rock-salt hafnium(IV) carbide; WC; cell volume V 98.57 Å³; number of formula units Z 4; volume per atom 12.32 Å³
tetragonal K5AuO2Te (P4/mmm); r2SCAN meta-GGA; volume of the conventional unit cell (Z = 1) 268.0 Å³
lonsdaleite elemental silicon; DFT (PBEsol); volume of the unit cell (4 atoms) 80.07 Å³
orthorhombic Tb3WB7 (Cmcm); r2SCAN meta-GGA; unit cell volume 530.2 Å³; number of formula units Z 4